Simulation summary

## Ta-Rh-Zn compound TaRh2Zn in No. 139
r2SCAN+SOC results
unit cell volume (Z = 2): 116.0 Å³

## Sc-Ru-Ir compound Sc2RuIr in No. 225
r²SCAN results
volume of the unit cell (16 atoms): 262.1 Å³